First-principles data

- Cd₃MgTe₄ (I4̄2m): DFT (r2SCAN) slope of E_g(T) at 300 K from lattice expansion alone -0.06 meV/K, thermal-expansion term of the zero-point band-gap renormalisation -13 meV, thermal expansion contribution to the band gap renormalization at 300 K (including zero-point expansion) -21 meV
- AlGa₃N₄ (Pm): DFT (r2SCAN) electron-phonon contribution to the band gap temperature coefficient at 300 K (fixed lattice) -0.31 meV/K, band gap ZPR at fixed lattice parameters -227 meV, phonon-induced band gap shift at 300 K (fixed lattice, including zero-point motion) -278 meV